At the PET-MAD-S 1.6 (machine-learned potential) level, Ir2Al9 [P21/c] shows a cell volume V (Z = 2) of 355.5 Å³ and a volume per atom of 16.16 Å³.